First-principles data

crystal & symmetry & system & functional & remark & result \\
\hline
CaLaY2Bi4 & P2/m & - & r2SCAN+rVV10 & - & 44 component of the elastic stiffness tensor in Voigt notation 39.6 GPa; 55 component of the elastic stiffness tensor in Voigt notation 38.7 GPa; 66 component of the elastic stiffness tensor in Voigt notation 24.3 GPa; 15 component of the elastic stiffness tensor in Voigt notation -19.4 GPa; 25 component of the elastic stiffness tensor in Voigt notation 19.2 GPa; 35 component of the elastic stiffness tensor in Voigt notation -0.5 GPa \\
monoclinic CaPd$_{3}$Bi$_{2}$(20-1) & C2/m & - & the study of adsorption in HSE06+D4 (starting from r2SCAN's structures) & - & HSE06+D4 adsorption energy of hydrogen -0.02 eV; HSE06+D4 adsorption energy of sulfur -1.59 eV; E$_{ads}$(H) − E$_{ads}$(S) (HSE06+D4) 1.57 eV \\
tetragonal Mg$_{5}$Pt$_{4}$In & P4/mmm & - & r²SCAN & - & unscreened intraband plasma energy 6.41 eV; lowest bare plasma energy over all polarisations 6.17 eV; position of the lowest plasmon resonance 14.51 eV; quasi-static Q$_{LSPR}$ (−ε$_{1}$/ε$_{2}$) at 633 nm 0.91; solar absorptance of an opaque sample 26 %; luminous transmittance of a 10 nm thick film 25 % \\
Zr2V3Al & R-3m & - & r²SCAN & - & incompressibility 104 GPa \\
Ba4Sb6O19 & I23 & C on O's site, site 24f at 0.02 0.29 0.66 & r2SCAN with HSE06 band edges & - & (4+/2+) defect level above the top of the valence band 0.16 eV; (4+/2+) defect level below the bottom of the conduction band 2.62 eV; (2+/+) defect level above the top of the valence band 1.44 eV; (2+/+) defect level below the bottom of the conduction band 1.33 eV \\
MgHfPd2Bi2 & I-42d & - & HSE06+SOC & - & a-axis Seebeck coefficient α$_{a}$ (undoped, T = 300 K) 43 μV/K; a-axis Seebeck coefficient α$_{a}$ (undoped, T = 600 K) 36 μV/K; a-axis Seebeck coefficient α$_{a}$ (undoped, T = 900 K) 18 μV/K; undoped thermopower at room temperature with ∇T along c 4 μV/K; undoped thermopower at 600 K with ∇T along c 28 μV/K; undoped thermopower at 900 K with ∇T along c 36 μV/K \\
Lu$_{2}$O$_{3}$ (110) (Ia-3) deposited on HfO$_{2}$ (110) (Fm-3m) & - & - & r2SCAN+rVV10 with HSE06 band edges & - & E$_{v}$(Lu$_{2}$O$_{3}$) - E$_{v}$(HfO$_{2}$) -0.395 eV; E$_{c}$(Lu$_{2}$O$_{3}$) - E$_{c}$(HfO$_{2}$) -0.111 eV \\
tetragonal SrRhGa$_{6}$ & P4/mmm & neutral Rh interstitial, 32-atom cell, from the pure elements & LDA & doubtful: it includes the strain energy of another functional's geometry & ΔE$_{f}$ -0.7 eV \\